Within PBEsol, ZnHgCdSe<sub>3</sub> (space group #9) is found to have an energy of mixing from Cd2ZnSe3 and Hg2ZnSe3 in the Imm2 structure of 1.418 meV/atom, a Poisson's ratio (Hill average) of 0.351, a longitudinal speed of sound in a polycrystal of 3.508 km/s, a transverse speed of sound in a polycrystal of 1.679 km/s and an elastic Debye temperature of 189.2 K.